Computed values

At the DFT-HSE06 level, orthorhombic Sc2SnP (Cmcm) shows an elastic Debye temperature of 392.2 K. At the DFT-PBEsol level, tetragonal rubidium tellurate (I4/mmm) shows an elastic Debye temperature of 338.0 K. At the DFT-PBEsol level, monoclinic Au3Cu7 (C2/m) shows an elastic Debye temperature of 276.6 K. At the DFT-PBEsol level, CsLiBr2 (P4/mmm) shows an elastic Debye temperature of 144.1 K. According to DFT-PBEsol, LuZnAsO (P4/nmm) has an elastic Debye temperature of 281.7 K. At the DFT-PBEsol level, orthorhombic TaWV2P4 (Fmm2) shows an elastic Debye temperature of 543.7 K. According to DFT-PBEsol, cubic Mn2GaGe (Fm-3m) has an elastic Debye temperature of 361.9 K. According to DFT-PBEsol, orthorhombic CaLaLiSSe2 (Cmcm) has an elastic Debye temperature of 240.7 K. According to PET-OMAD-S+D3(BJ) (machine-learned potential), GaAl4As5 (R3m) has an elastic Debye temperature of 352.2 K. At the DFT-r2SCAN level, Ti2Pt (I4/mmm) shows an elastic Debye temperature of 370.2 K. At the DFT-r2SCAN level, tetragonal Mg2TiPb (P4/mmm) shows an elastic Debye temperature of 325.9 K. At the DFT-PBEsol level, cubic RuCuP (F-43m) shows an elastic Debye temperature of 407.8 K. At the DFT-r2SCAN level, Ba4ZnBi5 (C2/m) shows an elastic Debye temperature of 145.0 K. At the DFT-PBEsol level, Rb3KS2 (P-4m2) shows an elastic Debye temperature of 174.4 K. According to DFT-PBEsol, tetragonal Li3InAl2S6 (I-4) has an elastic Debye temperature of 333.8 K. At the DFT-PBEsol level, tetragonal MoWB (P4/mbm) (1 + 1 superlattice) shows an elastic Debye temperature of 504.6 K.